First-principles data

| Compound | Space group | Case | Method | Remark | top zone-centre optical mode [1/cm] |
|---|---|---|---|---|---|
| tetragonal Zr5Au3 | P4/mmm | - | MACE-MPA-0 (machine-learned potential) | without LO-TO splitting | 203 |
| orthorhombic KScCl4 | Pbcn | - | r²SCAN+rVV10 | has imaginary modes; without LO-TO splitting | 380 |
| trigonal Cd5PbS5Te | P3m1 | - | MACE-MPA-0 (machine-learned potential) | without LO-TO splitting | 270 |
| NiCoFeO4 | Imma | - | r²SCAN+U | without LO-TO splitting | 704 |
| monoclinic Ti2ZrC | C2/m | - | rev-vdW-DF2 | without LO-TO splitting | 640 |
| monoclinic ordered Rb0.5K0.5O | C2/c | +1.5% uniaxial strain along [001] | PBEsol | without LO-TO splitting | 844 |
| rhombohedral In6ReO12 | R-3 | - | r²SCAN | without LO-TO splitting | 782 |
| orthorhombic La2AuAg3 | Pmm2 | at 1 GPa | r²SCAN | without LO-TO splitting | 162 |
| orthorhombic RbPO3 (rubidium metaphosphate) | Pnma | - | r²SCAN | has imaginary modes; without LO-TO splitting | 1264 |
| tetragonal YScInAl | P4mm | - | PBEsol | without LO-TO splitting | 243 |
| tetragonal Re3Si4 | I4/mmm | at 4 GPa | r²SCAN | without LO-TO splitting | 447 |
| cubic LiCu3TiSe4 | P-43m | - | r²SCAN | without LO-TO splitting | 346 |
| trigonal ordered PbSi0.5Ge1.5 | P3m1 | - | HSE06 | without LO-TO splitting | 330 |
| orthorhombic AgScSnS3 | Cmcm | - | r²SCAN | has imaginary modes; without LO-TO splitting | 341 |
| monoclinic CaBiS2Br | C2/m | +1% biaxial strain in the (010) plane | PBEsol | without LO-TO splitting | 291 |
| tetragonal EuZnSbF | P4/nmm | - | r²SCAN | without LO-TO splitting | 254 |